DFT results

crystal, space group, method, result
hematite (iron(III) oxide), -, "r²SCAN+U, at 300 K with vibrations", cell volume V (hexagonal axes) 307.5 Å³; number of formula units Z 6
Ru2IrRhCo3 intermetallic, Pm, GGA-PBEsol, unit-cell volume (Z = 2) 174.3 Å³; volume per atom 12.45 Å³
Tb(HSeO3)(SeO3)·2H2O, P2_12_12_1, r²SCAN+rVV10, unit cell volume 721.3 Å³; number of atoms in the cell 64
ordered RhIn0.5Al0.5, Fm-3m, r²SCAN, unit cell volume 238.7 Å³; number of atoms in the cell 16
Pb3SnS4 (lead tin sulfide), R-3m, SevenNet-0 (machine-learned potential), volume of the conventional unit cell (hexagonal axes) 637.4 Å³; number of formula units Z 3
MnFeS3, P21/m, r²SCAN, unit-cell volume 171.3 Å³; number of atoms in the cell 10
Ca2CdZnSe4, Pmm2, GGA-PBEsol, cell volume 236.4 Å³; number of atoms in the cell 8; volume per atom 29.55 Å³
Cu2InAlS3Se, P1, GGA-PBEsol, volume of the conventional unit cell 161.7 Å³; number of atoms in the cell 8; volume per atom 20.21 Å³
Rb2Pb2H5Br, P4/mmm, PBE+D3, cell volume 239.5 Å³; number of formula units Z 1
MgCdZn3Se5 (magnesium cadmium zinc selenide), Imm2, GGA-PBEsol, unit-cell volume 483.4 Å³; number of formula units Z 2; volume per atom 24.17 Å³
CuZn5 intermetallic, Cmmm, r²SCAN, unit cell volume 162.1 Å³; number of formula units Z 2
K2CdZnBi2 intermetallic, P-6m2, GGA-PBEsol, unit cell volume 208.4 Å³; number of atoms in the cell 6